CaSbO3 (R3) was studied in r2SCAN, where its cell volume V (hexagonal axes, Z = 6) equals 417.9 Å³.
trippkeite (CuAs2O4) was studied in r2SCAN, where its unit cell volume equals 418.0 Å³ and its number of atoms in the cell equals 28.
Within r²SCAN+U, Co3K2F8 (C2/m) is found to have a unit cell volume (26 atoms) of 399.4 Å³ and a volume per atom of 15.36 Å³.
Within PBE, Co4NaS4 (I4/m) is found to have a volume of the conventional unit cell of 280.8 Å³ and a number of formula units Z of 2.